First-principles data

Formula & Symmetry & Case & Functional & Remark & Result & experimental value \\
\hline
NaLiTeO4 & I-4 & +1.6% axial strain in the [110] direction & B3LYP & - & calculated bandgap energy 4.88 eV & - \\
FePd5Cu4 & P4/mmm & - & r2SCAN & - & CIELAB lightness L* 83; CIELAB a* 1; CIELAB yellow-blue coordinate b* 4; C* value in CIELAB color space 4 & - \\
CaLa5Y6 & C2/m & - & r2SCAN & - & stiffness coefficient c44 26.0 GPa; stiffness coefficient c55 22.6 GPa; stiffness coefficient c66 15.0 GPa; stiffness coefficient c15 3.1 GPa; stiffness coefficient c25 8.3 GPa; stiffness coefficient c35 -11.2 GPa & - \\
YAl7N8 & Cm & C on N's site, site 2a at 0.7 0 0.01 & r2SCAN with HSE06 band edges & further charges may be stable & photoluminescence linewidth at 300 K for recombination of a conduction-band electron with the defect in charge state 0 0.59 eV & - \\
AgCd2GaSe2S2 & Pm & - & r2SCAN+rVV10 & - & minimum gallium–selenium bond distance d_min 2.37 Å; minimum cadmium–sulfur bond distance d_min 2.43 Å; minimum silver–sulfur bond distance d_min 2.45 Å; minimum gallium–sulfur bond distance d_min 2.45 Å & - \\
NaLi3SiO4 & I4_1/a & Si-on-Li antisite defect (Si_Li), on the 16f position with (x, y, z) = (0.03, 0.09, 0.56) & r2SCAN with HSE06 band edges & further charges may be stable & ZPL energy for hole capture by the +1 charge state 3.61 eV; lattice relaxation energy for hole capture by the +1 charge state 2.06 eV; avg. phonon energy (h⁺ capture at q = +1) 62 meV; S (Huang–Rhys, lower bound) for h⁺ capture at q = +1 33.1; classical nonradiative hole-trapping barrier (defect charge +1 before capture) 0.29 eV; PL band maximum ħω_max for radiative capture of a VBM hole in charge state +1 1.55 eV & - \\
Pd2In3 & P-3m1 & -2% axial strain in the [11-20] direction & r2SCAN & - & DOS within ~0.2 eV of EF 0.273 states/eV per atom; uniaxial stress (tension positive) -1.995 GPa & - \\
RbAuI2Br2 & P2_1/c & - & r2SCAN+rVV10 & - & b-axis hole effective mass 0.43 m_e; valence-band hole effective mass at an angle of 3° to c 1.5 m_e; hole eff. mass (3° from bc-plane normal) 20 m_e & - \\
Rb3Mg2PuBr9 & P-3m1 & - & r2SCAN+rVV10 & - & net magnetic moment μ 0.40 Bohr magnetons per atom & - \\
SiSe & Cmc2_1 & - & optB86b-vdW & - & average volume per atom 24.3 Å³/atom & - \\
Li5AsS4Br2 & Amm2 & - & r2SCAN & - & As-site Vzz -0.22 ×10²¹ V/m²; asymmetry parameter η of the As EFG tensor 0.16; magnitude of the As quadrupole coupling constant 1.64 MHz; max. NQR freq. (As) 0.826 MHz; Br-site Vzz 5.09 ×10²¹ V/m²; asymmetry parameter η of the Br EFG tensor 0.75 & - \\
BaPb2IF5 & P4/nmm & - & r2SCAN & - & E_hull 0.0 meV atom⁻¹; cohesive energy 4.32 eV per atom; density 7.02 g/cm^3; heat of formation with spin-orbit effects included -2.764 eV per atom & - \\
UPdAs2 & P4/nmm & - & r2SCAN & - & 6d-projected local density of states at the Fermi level per eV per uranium atom 0.14; 5f-projected local density of states at the Fermi level per eV per uranium atom 0.95; 4d-projected local density of states at the Fermi level per eV per palladium atom 0.28; 4s-projected local density of states at the Fermi level per eV per arsenic atom 0.009; 4p-projected local density of states at the Fermi level per eV per arsenic atom 0.14 & - \\
TmNiB4 & Pbam & - & r2SCAN & - & smallest boron–boron separation d_min 1.71 Å; minimum nickel–boron bond distance d_min 2.20 Å; minimum thulium–boron bond distance d_min 2.55 Å & - \\
Al0.6875Ga0.3125N/AlN on AlN(0001) & - & - & HSE06 + SOC & this method failed a lab check: barrier for holes & barrier height for holes going from Al0.6875Ga0.3125N to AlN 0.279 eV & - \\
Y2Pt3Sn5 & Ibam & - & r2SCAN & - & ρλ along the worst axis 40.9 ×10⁻¹⁶ Ω m² & - \\
Sr2TaPt7P3 & I-4m2 & - & r2SCAN & - & average volume per atom 17.8 Å³/atom & - \\
HfZr2TiCu2 & P4mm & - & r2SCAN & - & small-sphere absorption in water over the 400–700 nm range 14 μm²/μm³; small-sphere absorption in water over the 700–1350 nm range 4.5 μm²/μm³ & - \\
Ag3CuSe2 & R32 & (11-20) biaxial strain, ε = -1.5% & vdW-DF-C09 & - & DOS within ~0.2 eV of EF 0.056 states/eV per atom; E(ε) − E(0) 1.933 meV atom⁻¹; mean in-plane stress σ∥ (positive = tensile) -1.032 GPa & - \\
P42/mnm Ti2N(110) on F-43m ZnTe(110) & - & - & r2SCAN+rVV10 & - & closest atomic contact across the interface 2.59 Å; interfacial dipole energy -0.81 eV & - \\
Cs3Pb2(CO3)3I & C2/m & - & r2SCAN & - & bulk elastic modulus 17 GPa & - \\
La2ScPd4Sb3 & P-4m2 & - & r2SCAN & - & electron occupation of the 5d subshell per lanthanum atom 2.1; normalized first moment of the occupied La 5d projected density of states about EF -2.34 eV; electron occupation of the 4f subshell per lanthanum atom 0.2; normalized first moment of the occupied La 4f projected density of states about EF -1.85 eV; electron occupation of the 3d subshell per scandium atom 1.7; normalized first moment of the occupied Sc 3d projected density of states about EF -2.39 eV & - \\
Ti3Mn2Ir & P4/mmm & - & r2SCAN & - & minimum titanium–manganese bond distance d_min 2.55 Å; minimum titanium–iridium bond distance d_min 2.68 Å & - \\
NdSb & P4/mmm & - & r2SCAN+rVV10 & - & enthalpy of formation -1.12 eV per atom & NdSb (NaCl type, Fm-3m): formation enthalpy -58.8 kcal/mol \\